We ran PBEsol on MgSc3Se (magnesium scandium selenide) (Cmmm, No. 65) and found that its cell volume V (20 atoms) is 483.7 Å³.
We ran r²SCAN+rVV10 on AuNiF6 (gold nickel fluoride) (P3, No. 143) and found that its unit cell volume (24 atoms) is 289.3 Å³ and its volume per atom is 12.05 Å³.
When Al16 Co9 Ga1 In1 Ru9 (Pmmm, No. 47) is calculated with r2SCAN, the conventional cell volume is 453.6 Å³ and the number of formula units Z is 1.
When VCu3 (P63/mmc) is calculated with OFR2 (remark: not the ground state), the volume of the unit cell (Z = 2) is 96.96 Å³.